DFT results

FrHNi (Cmcm) was studied in DFT (r2SCAN), where its unit-cell volume (Z = 4) equals 292.8 Å³. AgBaInSn$_{2}$ (Imm2) was studied in hybrid DFT (HSE06), where its unit-cell volume (Z = 2) equals 288.3 Å³ and its volume per atom equals 28.83 Å³.